Simulation summary

| formula | space group | case | functional | result |
|---|---|---|---|---|
| TaPbF7 | P21/m, #11 | - | r2SCAN shifted to the HSE06 gap with spin–orbit coupling | refractive index at 589 nm (along b) 1.71; refractive index at 589 nm (at 9° from a) 1.71; refractive index at 589 nm (nearly perpendicular to the ab plane) 1.73 |
| C20H17F5N2O2 | P1, #1 | - | r2SCAN+rVV10 | elastic constant (C24) -3.4 GPa; elastic constant (C25) 1.9 GPa; elastic constant (C26) 0.0 GPa; elastic constant (C34) -0.4 GPa; elastic constant (C35) 0.6 GPa; elastic constant (C36) -0.2 GPa |
| Hf6N | P-31m, #162 | - | r2SCAN meta-GGA | magnetic moment 0.00 μB per atom |
| In2Ag2GeO6 | C2/m, #12 | evaluated at temperature T = 300 K | r2SCAN meta-GGA | median free path (heat carriers) 49 nm; median speed (heat carriers) 3.1 km/s; median lifetime (heat carriers) 17 ps |